Formula, Symmetry, Theory, Unit cell volume (Z = 1) [Å³], Volume per atom [Å³]
SrGeTeO6, No. 149, r2SCAN, 121.6, 13.51